First-principles data

Cu$_3$ZnMn$_4$O$_{12}$ (Im-3) by DFT (r2SCAN) -> Curie temperature 224 K, T$_{MF}$ 319 K, Curie–Weiss temperature -259 K, magnon energy bandwidth 277 meV
Na$_2$Co$_2$PtTe$_6$ (P-31m) by DFT (r2SCAN) -> E$_f$ -0.44 eV atom⁻¹